Q: What does CHGNet 0.3.0 (machine-learned potential) give for NaSbSTe (Pmm2)?
A: The cell volume V is 336.0 Å³, the number of formula units Z is 3 and the volume per atom is 28.00 Å³.

Q: What does MACE-MPA-0 (machine-learned potential) give for Mg3CuNi2In3 (P-62m)?
A: The unit cell volume is 158.8 Å³ and the number of atoms in the cell is 9.

Task: estimate the revPBE+D3 result for ZrGeTe4 (Cmc2_1).
Answer: cell volume (Z = 4) 654.7 Å³

Q: What does r2SCAN give for ScRu4Sn6 (I-42m)?
A: The cell volume (Z = 2) is 455.2 Å³.

Q: What does r2SCAN+U give for SrMn2F6 (Pbcn)?
A: The cell volume V is 509.8 Å³ and the number of atoms in the cell is 36.

Task: estimate the r2SCAN result for AgCdAlTe3 (I-42d).
Answer: unit-cell volume 1545 Å³, number of formula units Z 8 and volume per atom 32.18 Å³

Task: estimate the r2SCAN result for CsRbPb2Bi2 (Imm2).
Answer: unit cell volume 510.8 Å³ and number of formula units Z 2

Task: estimate the r2SCAN result for CaUV2O9 (Pmn2_1).
Answer: volume of the conventional unit cell 410.5 Å³ and number of formula units Z 2

Q: What does r2SCAN give for TiNb4Ge3 (I4/mcm)?
A: The cell volume V is 524.8 Å³, the number of atoms in the cell is 32 and the volume per atom is 16.40 Å³.

Task: estimate the SevenNet-l3i5 (machine-learned potential) result for Co2PtGe (Fm-3m).
Answer: cell volume (16 atoms) 205.0 Å³ and volume per atom 12.81 Å³

Q: What does PBE give for PbGe2 (P-6m2)?
A: The volume of the conventional unit cell is 359.9 Å³, the number of formula units Z is 4 and the volume per atom is 29.99 Å³.

Q: What does r2SCAN give for LuInO3 (R-3c)?
A: The volume of the conventional unit cell (hexagonal axes) is 417.8 Å³ and the number of formula units Z is 6.